compound, space group, method, remark, log-log slope of magnetic moment versus volume, B [GPa]
Y-Ta-Pt-Ga compound Y2TaPt4Ga3, P-4m2, r2SCAN, -, 5.41, 149
BaAgCu2F8 (barium silver copper fluoride), I-4, r2SCAN, -, 0.22, 53.1
NbCo6Ga5, Cmmm, r2SCAN, -, 2.13, 179
Ti5Rh, P4/mmm, r2SCAN, -, 2.60, 127
Zr-Co-Sn compound ZrCoSn, P-62m, r2SCAN, -, 1.67, 140
Zr-Co-Au-Al compound Zr3Co2AuAl3, P-62m, r2SCAN, -, 1.91, 140
Sc-Co-Ga compound ScCo4Ga3, P4/mmm, r2SCAN, -, 3.04, 149
RbCaFe4As4 (rubidium calcium iron arsenide), P4/mmm, r2SCAN, -, 0.47, 45.7
MnCo, Cm, r2SCAN, -, 0.72, 127
CoGaSn, I4/mmm, r2SCAN, -, 7.55, 105
NdCr2Si2 (neodymium chromium silicide), I4/mmm, r2SCAN, 4f moments left out, 0.88, 96.7
Y2MgCoC (yttrium magnesium cobalt carbide), P4/mmm, r2SCAN, -, 2.33, 83.8